Q: What does r2SCAN give for HfAuAl [P63mc]?
A: The magnetic moment is 0.00 μB per formula unit.

Task: estimate the r2SCAN result for Pd2Cu3Hg4In [P4/mmm].
Answer: magnetic moment 0.00 μB per formula unit